{"formula": "monoclinic MnFe2PtNi2", "sg": "C2/m", "xc": "PET-OMat-S (machine-learned potential)", "remark": "without LO-TO splitting", "maximum zone-center phonon frequency (no LO-TO splitting) [1/cm]": 258}
{"formula": "monoclinic HgGa2PbCl4", "sg": "C2/m", "xc": "hybrid DFT (HSE06)", "calculated direct band gap [eV]": 2.954, "harmonic mean of the directional hole effective masses [m0]": 0.696}
{"formula": "W2Si3", "sg": "C2/m", "xc": "DFT (r2SCAN)", "E_f [eV per atom]": 0.15}
{"formula": "cubic TaNi7", "sg": "Fm-3m", "case": "uniaxially strained by +3% along [110]", "xc": "DFT (r2SCAN)", "magnetic moment per atom [Bohr magnetons per atom]": 0.29}
{"formula": "Cu2V0.5As1.5O7", "sg": "C2/c", "case": "randomly substituted solid solution", "xc": "DFT (r2SCAN)", "average magnitude of the local Cu spin moment (atomic spheres) [μ_B]": 0.69}
{"formula": "Ag2CdGeTe2Se2", "sg": "Fmm2", "case": "Te vacancy, in the growth that favours it most", "xc": "r2SCAN+rVV10 with HSE06 band edges", "remark": "further charges may be stable", "midgap formation energy [eV]": 1.45}
{"formula": "amorphous As40S50Se10", "xc": "r2SCAN+rVV10", "remark": "a learned potential made the glass", "harmonic c_V at 100 K [J/(g K)]": 0.270, "harmonic c_V at 150 K [J/(g K)]": 0.341, "harmonic c_V at 200 K [J/(g K)]": 0.383, "harmonic c_V at 250 K [J/(g K)]": 0.407, "harmonic c_V at 300 K [J/(g K)]": 0.423, "harmonic c_V at 400 K [J/(g K)]": 0.439}
{"formula": "trigonal Cs2MoF6", "sg": "P-3m1", "case": "Rb_Cs defect, 1/6 substitution", "xc": "hybrid DFT (HSE06)", "total magnetic moment per cell [μ_B]": 6, "maximum local spin moment [μ_B]": 1.264}
{"formula": "V2ReN3", "sg": "P-6m2", "xc": "DFT (r2SCAN)", "E_f [eV per atom]": -0.71}
{"formula": "monoclinic AgGaTeS(20-1) surface", "sg": "Cc", "xc": "r2SCAN+rVV10", "specific surface energy [J m-2]": 0.47}
{"formula": "tetragonal EuCm(PO4)2", "sg": "I-4m2", "xc": "DFT (r2SCAN)", "energy above hull (E_hull) [meV per atom]": 7, "cohesive energy per atom [eV per atom]": 6.01, "calculated density [g/cm3]": 6.37, "total magnetic moment [μB per formula unit]": 6.99, "E_form (SOC) [eV per atom]": -3.058}
{"formula": "trigonal Bi4In2S9", "sg": "P-3c1", "xc": "r2SCAN with spin–orbit coupling", "remark": "The undoped crystal's own electrons and holes change the coefficient by 10 μV/K or more up to 10¹⁸ per cm³ at 600 K and up to 10¹⁹ at 900 K, and the second set's often at heavier doping and lower temperature too. Those values hang on the gap, and on giving electrons and holes the same relaxation time. r2SCAN usually makes a gap too narrow. HSE06 gives these bands a gap of 0.86 eV", "intrinsic conductivity normalised by the relaxation time τ at 300 K [×10¹⁸ per Ω m s]": 7.1e-06, "intrinsic conductivity normalised by the relaxation time τ at 600 K [×10¹⁸ per Ω m s]": 0.0078, "intrinsic conductivity normalised by the relaxation time τ at 900 K [×10¹⁸ per Ω m s]": 0.10}